DFT results

r2SCAN meta-GGA run on trigonal RbPtO6I in P312, (11-20) plane strained biaxially by +1.6%, remaining dimensions unchanged (remark: without LO-TO splitting) finished: highest phonon wavenumber at q = 0 (without LO–TO splitting) = 657 cm^-1
r2SCAN meta-GGA run on V4Ru3Rh in P4/mmm finished: shear modulus μ = 84.0 GPa, Young modulus = 226 GPa, ν = 0.35, calculated density = 9.34 g/cm^3, bulk modulus B = 245 GPa, elastic anisotropy (universal index) = 0.77
r2SCAN meta-GGA run on Sc4Ti2Si3C3 in C2/c finished: E_form = -0.78 eV atom⁻¹
r2SCAN+rVV10 run on TiB2 (0001) on YFeO3 (110) finished: shortest interatomic distance across the interface = 2.04 angstrom, interfacial dipole energy = 0.47 eV
PBEsol0 run on hexagonal NaAgLiSb in P6_3mc, -1% biaxial strain parallel to (0001) finished: calculated band-gap energy = 0.99 eV
r2SCAN meta-GGA run on orthorhombic K2PbSnO4 in Pmn2_1 finished: energy separation ΔE to the next valence band = 0.00 eV
DFT-LDA run on hexagonal SrHOCl in P6_3mc finished: one-third of the trace of the high-frequency dielectric tensor = 2.843, mean long-wavelength refractive index = 1.686, double refraction (n_e − n_o) = -0.026
PBEsol, at the ground state's structure run on monoclinic Sr2Mg(BO3)2 in C2/m finished: estimated depth of the Ce³⁺ 5d level below the conduction band edge = 1.31 eV
r2SCAN meta-GGA run on orthorhombic Y3Pd in Cmcm finished: yttrium 4d occupation number per atom = 2.0, centre of gravity of the occupied Y 4d states with respect to the Fermi energy = -1.35 eV, palladium 4d occupation number per atom = 9.2, centre of gravity of the occupied Pd 4d states with respect to the Fermi energy = -3.58 eV
HSE06 hybrid DFT run on orthorhombic Fe5Zn2Si in Cmmm (remark: not the ground state) finished: calculated band-gap energy = 0.00 eV
r2SCAN meta-GGA run on tetragonal La2TiPd9 in P4/mmm finished: unsigned quadrupole coupling constant (QCC) of Ti = 5.53 MHz, highest ν_NQR(Ti) = 1.19 MHz
r2SCAN meta-GGA run on tetragonal AgCdAlTe3 in I-42d finished: calculated density = 5.42 g/cm^3, energy relative to competing phases = 7 meV per atom, energy of cohesion = 2.86 eV atom⁻¹